Calculated properties

1. InGaAlAs3 [No. 20]: MACE-MPA-0 (machine-learned potential) formation energy -0.34 eV per atom
2. CsHg2MnBr8 [P-1]: r2SCAN+U+rVV10 sizes of spin moments (with spin-orbit coupling, Mn) 3.98 μB, net spin moment (with spin-orbit coupling) 4.01 μB per formula unit
3. Rb2AgRuBr6 [No. 12]: hybrid DFT (HSE06) calculated band gap 1.83 eV
4. α-cristobalite-type SiO2 (001)–Pt (111) interface: r2SCAN+rVV10 with HSE06 band edges electron barrier 4.14 eV [measured: Pt on SiO2 (amorphous): Schottky barrier for electrons = 4.3 eV (film, internal photoemission)]